r²SCAN predicts that the cesium thallium tantalum oxide Cs2TlTaO4 in #44 has a calculated band gap of 4.1 eV.
r²SCAN gives SrAsO3 in P1 a calculated band gap of 3.9 eV.
r2SCAN with HSE06 band edges predicts that F_O in zinc platinum oxide ZnPt3O6 in #65 (chemical potentials from equilibrium with the compound's decomposition products, position 4j, (x, y, z) = (0, 0.15, 0.5)) (remark: further charges may be stable) has a formation energy with Fermi level in mid gap of 1.82 eV.
r2SCAN with HSE06 band edges gives Ge_N in germanium nitride in #159 (Wyckoff 6c, x = 0.0, y = 0.68, z = 0.04, at equilibrium with the competing phases the host would decompose into) (remark: further charges may be stable) a formation energy with Fermi level in mid gap of 4.42 eV.
r2SCAN+rVV10 predicts that the scandium tin selenide Sc2SnSe4 in #12 has an electron density of states mass of 0.96 m_e, an effective density of conduction states at 300 K of 2.4e+19 per cm³, a distance to the next conduction band of 0.47 eV, a hole mass of 0.53 m_e, a hole density of states mass of 0.64 m_e and an effective density of valence states at 300 K of 1.3e+19 per cm³.
r2SCAN+rVV10 predicts that Al3Sc(111) on SrF2(111) (fluorite structure) (remark: this method failed a lab check: a work of adhesion's change between two substrates) has a work of separation of 0.490 J/m², a work of adhesion (at most twice the metal's surface energy) of 0.485 J/m² and a contact angle of 133 degrees.
PET-OMAD-S (machine-learned potential) gives the calcium lanthanum bismuth telluride CaLaBiTe in #160 a volume of 34 Å³ per atom.
r²SCAN predicts that the magnesium nickel silicide MgNiSi2 in #11 has an electrons per atom (filled shells, Ni 3d) of 9.0, a band centre from the Fermi level (filled shells, Ni 3d) of -2.70 eV, an electrons per atom (filled shells, Si 3p) of 3.2 and a band centre from the Fermi level (filled shells, Si 3p) of -4.16 eV.
r2SCAN+rVV10 gives ZrNCl in R-3m a shear modulus of 27 GPa and a Young's modulus of 69 GPa.
r2SCAN+rVV10 with HSE06 band edges gives Zr_Sc in C1 F2 Sc2 in #164 a transition level above valence band (+1/0) of 1.85 eV and a transition level below conduction band (+1/0) of 0.01 eV.
r²SCAN gives rubidium difluoroiodate in #29 (remark: without LO-TO splitting) a top optical phonon of 853 cm⁻¹.
r²SCAN gives Cm2Cl5 in #15 a nearest neighbours (Cm–Cl) of 2.81 Å.